Computed values

Crystal; Space group; Functional; Result
Bi2AgF11; Ibam; r2SCAN meta-GGA; ρλ along the worst axis 264 ×10⁻¹⁶ Ω m²
Ga2In5Sr; Immm; r2SCAN meta-GGA; ρλ along the worst axis 32.0 ×10⁻¹⁶ Ω m²
Pd2Mg3Y2; C2/m; r2SCAN meta-GGA; ρλ along the worst axis 25.7 ×10⁻¹⁶ Ω m²
DyRhZn; Pnma; r2SCAN meta-GGA; ρλ along the worst axis 27.6 ×10⁻¹⁶ Ω m²
Cu4Er3Si4; Immm; r2SCAN meta-GGA; ρλ along the worst axis 48.2 ×10⁻¹⁶ Ω m²
Zn4YBa3; P4/mmm; r2SCAN meta-GGA; ρλ along the worst axis 67.3 ×10⁻¹⁶ Ω m²
Al2Mn; Cmcm; r2SCAN meta-GGA; ρλ along the worst axis 38.0 ×10⁻¹⁶ Ω m²
Bi2Zr8S; C2/m; r2SCAN meta-GGA; ρλ along the worst axis 38.7 ×10⁻¹⁶ Ω m²
Pd5TlP; P4/mmm; r2SCAN meta-GGA; ρλ along the worst axis 40.2 ×10⁻¹⁶ Ω m²
NiCoTi4As2; Pm; r2SCAN meta-GGA; ρλ along the worst axis 31.2 ×10⁻¹⁶ Ω m²
Ru2CaB2; C2/c; r2SCAN meta-GGA; ρλ along the worst axis 35.8 ×10⁻¹⁶ Ω m²
NiPdZn4; C2/m; r2SCAN meta-GGA; ρλ along the worst axis 13.5 ×10⁻¹⁶ Ω m²
Au6CuCa2; P-3m1; r2SCAN meta-GGA; ρλ along the worst axis 17.9 ×10⁻¹⁶ Ω m²
BiIn2Au4; C2/c; r2SCAN meta-GGA; ρλ along the worst axis 20.2 ×10⁻¹⁶ Ω m²
Ta2Ti3B6; Cmmm; r2SCAN meta-GGA; ρλ along the worst axis 25.7 ×10⁻¹⁶ Ω m²
Ni9V2Hf; P4/mmm; r2SCAN meta-GGA; ρλ along the worst axis 60.8 ×10⁻¹⁶ Ω m²
Ir2PbO6; P-31m; r2SCAN meta-GGA; "ρλ along the worst axis 42.8 ×10⁻¹⁶ Ω m²; current spin polarisation P 84 %"
AgPtBa2N; P4/mmm; r2SCAN+rVV10; ρλ along the worst axis 28.9 ×10⁻¹⁶ Ω m²
Pd5RhLa6; Immm; r2SCAN meta-GGA; ρλ along the worst axis 13.9 ×10⁻¹⁶ Ω m²
Au4PdTa; C2/m; r2SCAN meta-GGA; ρλ along the worst axis 21.3 ×10⁻¹⁶ Ω m²
MnEuTlS3; P21/m; r2SCAN meta-GGA; ρλ along the worst axis 646 ×10⁻¹⁶ Ω m²
FeRu; P4/mmm; r2SCAN meta-GGA; ρλ along the worst axis 33.6 ×10⁻¹⁶ Ω m²
SnRu2La2; C2/c; r2SCAN meta-GGA; ρλ along the worst axis 73.6 ×10⁻¹⁶ Ω m²
In3Rh3Mg2; Immm; r2SCAN meta-GGA; ρλ along the worst axis 31.7 ×10⁻¹⁶ Ω m²
Ba2Al2Si3; C2/m; r2SCAN meta-GGA; ρλ along the worst axis 106 ×10⁻¹⁶ Ω m²
V2MoCr2; R-3m; r2SCAN meta-GGA; ρλ along the worst axis 10.9 ×10⁻¹⁶ Ω m²
Ni9Mg2P3; C2/c; r2SCAN meta-GGA; ρλ along the worst axis 30.8 ×10⁻¹⁶ Ω m²
Al3Ta2; Fdd2; r2SCAN meta-GGA; ρλ along the worst axis 20.3 ×10⁻¹⁶ Ω m²
Pt2Li5Si; P-4m2; r2SCAN meta-GGA; ρλ along the worst axis 22.9 ×10⁻¹⁶ Ω m²
BaRuIn4; Pmma; r2SCAN meta-GGA; ρλ along the worst axis 31.9 ×10⁻¹⁶ Ω m²
Rh2Ca3P3; Cmcm; r2SCAN meta-GGA; ρλ along the worst axis 82.1 ×10⁻¹⁶ Ω m²
NiMgY2; P4/mmm; r2SCAN meta-GGA; ρλ along the worst axis 18.9 ×10⁻¹⁶ Ω m²